With r2SCAN meta-GGA, we obtain for VRuIr [Cmcm, no. 63] a zz component of the V electric-field-gradient tensor in its principal axis system of 1.35 ×10²¹ V/m², a ηQ(V) of 0.78, a magnitude of the V quadrupole coupling constant of 1.70 MHz, a highest NQR transition frequency for V of 0.341 MHz and a zz component of the Ru electric-field-gradient tensor in its principal axis system of 1.93 ×10²¹ V/m².

Calculations on C4H6AgN3O5 [Pnma, no. 62] with r²SCAN+rVV10 yield a stiffness coefficient c11 of 31.3 GPa, a stiffness coefficient c12 of 16.7 GPa, a stiffness coefficient c13 of 23.8 GPa, a stiffness coefficient c22 of 41.9 GPa, a stiffness coefficient c23 of 23.5 GPa and a stiffness coefficient c33 of 41.2 GPa.